Simulation summary

| Formula | Symmetry | Theory | Spin magnetisation [T] | experiment |
|---|---|---|---|---|
| GaPdNi$_2$ | P4/mmm | r²SCAN + SOC | 0.21 | - |
| HfVPd6 | P4/mmm | r²SCAN + SOC | 0.15 | - |
| VNaK$_2$F$_6$ | R-3m | r²SCAN + SOC | 0.16 | - |
| Rh$_6$Mn$_5$As | Immm | r²SCAN + SOC | 1.56 | - |
| Sc3FeGa5 | Amm2 | r²SCAN + SOC | 0.13 | - |
| ZnCo$_5$Sc$_6$ | Immm | r²SCAN + SOC | 0.15 | - |
| NiMn$_3$V$_4$ | Pmmm | r²SCAN + SOC | 0.14 | - |
| Co$_3$Zr$_2$Y | P4/mmm | r²SCAN + SOC | 0.26 | - |
| Ru$_2$CoZrC | P4/mmm | r²SCAN + SOC | 0.21 | - |
| TiCo2Pd | P4/mmm | r²SCAN + SOC | 0.42 | - |
| MoMnCo4 | F-43m | r²SCAN + SOC | 1.51 | - |
| Ni$_3$Mn | R-3m | r²SCAN + SOC | 1.46 | Ni3Mn (Pm-3m): saturation magnetisation 1.09 T (0 K, atomically ordered, absolute saturation) |
| GaFe$_8$Zr$_3$ | P3m1 | r²SCAN + SOC | 1.03 | - |
| Hf2Fe3Si | P63/mmc | r²SCAN + SOC | 0.61 | - |
| Co$_4$Ti$_3$Sc | P4/mmm | r²SCAN + SOC | 0.30 | - |
| Au$_3$Ni$_{13}$ | Amm2 | r²SCAN + SOC | 0.59 | - |